r2SCAN+rVV10 gives O4 Sb1 Sc1 (space group I4_1md) a unit cell volume (24 atoms) of 282.2 Å³ and a volume per atom of 11.76 Å³.
DFT-r2SCAN gives Al6 B1 C2 In3 (space group C2/m) a cell volume V (24 atoms) of 403.1 Å³.
PET-OMat-S (machine-learned potential) gives Cu6 In2 N1 (space group Fm-3m) a unit cell volume (Z = 4) of 487.9 Å³.
r2SCAN+rVV10 gives Al4 As5 In1 (space group P2_1) a unit cell volume (40 atoms) of 946.0 Å³.
BLYP gives Au6 In1 Sn1 (space group P4/mmm) a cell volume V (8 atoms) of 169.8 Å³ and a volume per atom of 21.22 Å³.
BEEF-vdW predicts that Fe1 La1 Si3 (space group Fmm2) has a unit cell volume of 340.6 Å³ and a number of atoms in the cell of 20.
GFN1-xTB (tight binding) gives diamond cubic Sn a volume of the unit cell of 275.4 Å³ and a number of atoms in the cell of 8.
rVV10 predicts that Se2 Sn1 (space group R-3m) has a volume of the conventional unit cell (hexagonal axes) of 248.4 Å³ and a number of atoms in the cell of 9.
DFT-r2SCAN gives Cd4ZrSc3Bi4 (space group I-42m) a volume of the conventional unit cell of 628.3 Å³ and a number of formula units Z of 2.
r2SCAN+U predicts that Bi1 La1 O3 (space group C2/m) has a conventional cell volume of 2147 Å³ and a number of formula units Z of 24.
HSE06+D3 gives Bi1 Ca1 I1 Mg1 (space group R-3m) a volume of the unit cell (hexagonal axes, Z = 6) of 831.8 Å³.
DFT-r2SCAN gives Hg1 In2 Se2 (space group P-6m2) a volume of the conventional unit cell (5 atoms) of 161.8 Å³ and a volume per atom of 32.35 Å³.
r2SCAN0 gives Hf7TcO16 (space group Fm-3m) a unit-cell volume of 1007 Å³, a number of atoms in the cell of 96 and a volume per atom of 10.49 Å³.
DFT-r2SCAN gives Hg1 Li2 Th1 (space group Fm-3m) a cell volume of 325.6 Å³ and a number of formula units Z of 4.
DFT-r2SCAN predicts that NaGdZn6V16O48 (space group C2) has a cell volume V of 1632 Å³, a number of atoms in the cell of 144 and a volume per atom of 11.33 Å³.
r2SCAN+rVV10 gives F8 Mo1 O8 W3 (space group Imm2) a unit cell volume of 495.0 Å³ and a number of atoms in the cell of 40.